Calculated properties

BaPdO3 (space group C2/m, monoclinic) was studied in r2SCAN+D3(BJ)-ATM, where its volume of the unit cell equals 295.5 Å³ and its number of formula units Z equals 4.